Computed values

crystal; space group; case; functional; remark; surface energy [J/m2]
(001) F18P2SrXe3 surface; C2/m; top layer F, then F (out of Xe2F), F2P, F, F, 2 F, 2 Xe (out of Xe2F), 2 F, Sr and 2 F; r2SCAN+rVV10; -; 0.24
(11-26) calcite BLuO3 surface; -; -; DFT-r2SCAN; -; 1.10
(013) FeGaMgO4 surface; Imma; -; r2SCAN+U; -; 1.55
(010) La6Ru2Zn surface; C2/m; 5.2 Å film; DFT-r2SCAN; -; 0.57
Zr2ZnN; C2/m; (13-1) surface; DFT (LDA); -; 1.60
Ag7Cu3; P4mm; (110) surface, 6.0 Å film; DFT (LDA); doubtful: it includes the strain energy of another functional's geometry; 1.41
tellurite (O2Te); -; (001) facet, top layer O, then Te; r2SCAN+rVV10; -; 0.24
(110) GeIn2Se surface; I-42d; -; DFT-r2SCAN; -; 0.48
(010) HfO2 surface; Pbcn; 11.4 Å film; DFT-HSE06; -; 1.41
(110) C5Mo2Ta5 surface; I4/mmm; -; DFT-r2SCAN; -; 2.03
(11-20) AgLuTe2 surface; P-3m1; 10.6 Å film; DFT (LDA); doubtful: it includes the strain energy of another functional's geometry; 0.69
(110) FeNi surface; Fd-3m; -; DFT-PBEsol; -; 2.64
PdAuSn; I4mm; (110) surface, 15.0 Å film; r2SCAN+SOC; doubtful: it includes the strain energy of another functional's geometry; 0.53
Hf5Ge4; Pnma; (021) surface; DFT-r2SCAN; -; 1.85
MgIn5S8; F-43m; (211) surface; DFT-r2SCAN; -; 0.34
(010) Ni3PtSi4 surface; P21/m; 3.4 Å film; PET-OMat-S (machine-learned potential); -; 1.32
Cu3Ga; P63/mmc; (10-10) surface; DFT-r2SCAN; -; 1.25
InGa4AsSb4; R3m; (11-20) surface, 4.3 Å film; DFT-PBEsol; -; 0.42
(321) Ir6La4O19 surface; I23; -; DFT-r2SCAN; may be polar; 1.43
LiNi2Ga3; P4/mmm; (110) surface, no spin; DFT-r2SCAN; -; 0.91
La2NiRhO6; P21/c; (001) surface; DFT-r2SCAN; perhaps lowered by a distortion; 1.45
(12-32) GeH3Rb surface; R3m; -; r2SCAN+rVV10; -; 0.17
(0001) KLa3Te4 surface; R-3m; -; r2SCAN+rVV10; -; 0.48
Nb2WB2; P4/mbm; (110) surface; DFT-r2SCAN; -; 3.63
(110) FeGaZr4 surface; P4/mcc; 9.1 Å film; MACE-MPA-0 (machine-learned potential); -; 1.69
(110) BiNa2NbO6 surface; P21/c; -; DFT-r2SCAN; may be polar; 1.05
(21-34) ordered SnSe0.5S0.5 surface; R3m; -; r2SCAN+rVV10; -; 0.35
ZrW2; Fd-3m; (111) surface; DFT-r2SCAN; -; 3.25
(11-21) 6H-BaO3Ti surface; -; -; DFT-r2SCAN; -; 1.31
(001) ordered AgInTe0.5S1.5 surface; C2; -; DFT-r2SCAN; -; 0.35
(110) AgAlHfPd surface; F-43m; 11.4 Å film; PET-OMAD-S (machine-learned potential); -; 1.46
(100) ordered CuGa0.5Al0.5SeS surface; C2; -; DFT-r2SCAN; -; 0.83